Simulation summary

RhPdSi (P-62m) / r²SCAN / density 9.49 g/cm³ / energy above competing phases 54 meV/atom / cohesive energy 5.44 eV/atom / states at Fermi level 0.54 per eV per atom
SrCdGeSe4 (Ama2) / r²SCAN+rVV10 / density 5.05 g/cm³ / energy above competing phases -22 meV/atom / cohesive energy 3.65 eV/atom
Sr(OH)F (P1) / r²SCAN+rVV10 / density 4.19 g/cm³ / cohesive energy 4.82 eV/atom
chalcopyrite AgAlS$_{2}$ / r²SCAN+rVV10 / density 3.94 g/cm³ / energy above competing phases -61 meV/atom / cohesive energy 4.17 eV/atom; vs measured: density = 3.94 g/cm³ (chalcopyrite)
RuPo2 (P-31m) / r²SCAN+rVV10 / density 11.09 g/cm³ / energy above competing phases 84 meV/atom / cohesive energy 3.84 eV/atom
Mn$_{2}$VWO$_{6}$ (No. 1) / r²SCAN+U / density 6.46 g/cm³ / energy above competing phases 55 meV/atom
Hf$_{2}$PoBr$_{6}$ (No. 12) / r²SCAN+rVV10 / density 5.98 g/cm³ / energy above competing phases 31 meV/atom / cohesive energy 4.13 eV/atom
Li$_{2}$MgPt$_{4}$Zn (No. 141) / r²SCAN / density 13.38 g/cm³ / energy above competing phases 26 meV/atom / cohesive energy 4.32 eV/atom / states at Fermi level 0.27 per eV per atom